Ba4PaPu3O12 [C2/m] by r²SCAN -> net spin moment 0.00 μ_B/atom
Ta6VCr2Co3 [Immm] by GGA-PBEsol -> net spin moment 0.19 μ_B/atom